First-principles data

| crystal | space group | functional | result |
|---|---|---|---|
| orthorhombic Ga$_{2}$Pd$_{5}$Pt | Pbam, No. 55 | r2SCAN meta-GGA | interband part of Im ε(ω) at a photon energy of 3 eV 14; interband part of Im ε(ω) at a photon energy of 5 eV 6.5 |
| rhombohedral Co$_{6}$W$_{7}$ | R$\bar{3}$m, No. 166 | r2SCAN meta-GGA | interband part of Im ε(ω) at a photon energy of 3 eV 24; interband part of Im ε(ω) at a photon energy of 5 eV 14 |
| ScMgGe2 | P4/mmm | r2SCAN meta-GGA | interband part of Im ε(ω) at a photon energy of 3 eV 12; interband part of Im ε(ω) at a photon energy of 5 eV 10 |
| orthorhombic Al$_{3}$Co$_{5}$ | Cmmm, No. 65 | r2SCAN meta-GGA | interband part of Im ε(ω) at a photon energy of 0.5 eV 39; interband part of Im ε(ω) at a photon energy of 0.75 eV 16; interband part of Im ε(ω) at a photon energy of 1 eV 20; interband part of Im ε(ω) at a photon energy of 1.25 eV 33; interband part of Im ε(ω) at a photon energy of 1.5 eV 30; interband part of Im ε(ω) at a photon energy of 2 eV 13 |
| hexagonal Al$_{12}$Ba$_{2}$Cu$_{7}$ | P$\bar{6}$, No. 174 | r2SCAN meta-GGA | interband part of Im ε(ω) at a photon energy of 3 eV 14; interband part of Im ε(ω) at a photon energy of 5 eV 4.9 |
| orthorhombic CaIn$_{7}$Pd$_{5}$ | Imm2, No. 44 | r2SCAN meta-GGA | interband part of Im ε(ω) at a photon energy of 3 eV 11; interband part of Im ε(ω) at a photon energy of 5 eV 6.3 |
| orthorhombic Al$_{3}$La$_{3}$Ni$_{2}$ | Cmcm, No. 63 | r2SCAN meta-GGA | interband part of Im ε(ω) at a photon energy of 3 eV 11; interband part of Im ε(ω) at a photon energy of 5 eV 5.8 |
| MgPdPtZn | I-4m2 | r2SCAN meta-GGA | interband part of Im ε(ω) at a photon energy of 3 eV 8.8; interband part of Im ε(ω) at a photon energy of 5 eV 5.4 |
| orthorhombic AuInPt$_{2}$ | Pmmm, No. 47 | r2SCAN meta-GGA | interband part of Im ε(ω) at a photon energy of 3 eV 11; interband part of Im ε(ω) at a photon energy of 5 eV 6.3 |
| orthorhombic SiSr$_{2}$Zn | Amm2, No. 38 | r2SCAN meta-GGA | interband part of Im ε(ω) at a photon energy of 3 eV 8.5; interband part of Im ε(ω) at a photon energy of 5 eV 5.6 |
| orthorhombic AlBa$_{2}$LiSi$_{2}$ | Ibam, No. 72 | r2SCAN meta-GGA | interband part of Im ε(ω) at a photon energy of 0.5 eV 7.1; interband part of Im ε(ω) at a photon energy of 0.75 eV 5.8; interband part of Im ε(ω) at a photon energy of 1 eV 5.9; interband part of Im ε(ω) at a photon energy of 1.25 eV 7.9; interband part of Im ε(ω) at a photon energy of 1.5 eV 10; interband part of Im ε(ω) at a photon energy of 2 eV 16 |
| monoclinic Ba$_{2}$Ge$_{2}$In$_{3}$ | C2/m, No. 12 | r2SCAN meta-GGA | interband part of Im ε(ω) at a photon energy of 0.5 eV 65; interband part of Im ε(ω) at a photon energy of 0.75 eV 56; interband part of Im ε(ω) at a photon energy of 1 eV 44; interband part of Im ε(ω) at a photon energy of 1.25 eV 36; interband part of Im ε(ω) at a photon energy of 1.5 eV 29; interband part of Im ε(ω) at a photon energy of 2 eV 21 |
| tetragonal GeScV | P4/nmm, No. 129 | r2SCAN meta-GGA | interband part of Im ε(ω) at a photon energy of 0.5 eV 21; interband part of Im ε(ω) at a photon energy of 0.75 eV 19; interband part of Im ε(ω) at a photon energy of 1 eV 21; interband part of Im ε(ω) at a photon energy of 1.25 eV 28; interband part of Im ε(ω) at a photon energy of 1.5 eV 27; interband part of Im ε(ω) at a photon energy of 2 eV 21 |
| orthorhombic Ag$_{3}$BS$_{4}$ | Pmn2$_{1}$, No. 31 | r2SCAN meta-GGA | interband part of Im ε(ω) at a photon energy of 0.5 eV 34; interband part of Im ε(ω) at a photon energy of 0.75 eV 16; interband part of Im ε(ω) at a photon energy of 1 eV 9.2; interband part of Im ε(ω) at a photon energy of 1.25 eV 5.5; interband part of Im ε(ω) at a photon energy of 1.5 eV 5.5; interband part of Im ε(ω) at a photon energy of 2 eV 2.0 |
| trigonal Ge$_{6}$La$_{2}$Rh | P$\bar{3}$m1, No. 164 | r2SCAN meta-GGA | interband part of Im ε(ω) at a photon energy of 3 eV 19; interband part of Im ε(ω) at a photon energy of 5 eV 9.3 |
| orthorhombic HfNiSi | Pnma, No. 62 | r2SCAN meta-GGA | interband part of Im ε(ω) at a photon energy of 0.5 eV 23; interband part of Im ε(ω) at a photon energy of 0.75 eV 36; interband part of Im ε(ω) at a photon energy of 1 eV 39; interband part of Im ε(ω) at a photon energy of 1.25 eV 34; interband part of Im ε(ω) at a photon energy of 1.5 eV 27; interband part of Im ε(ω) at a photon energy of 2 eV 22 |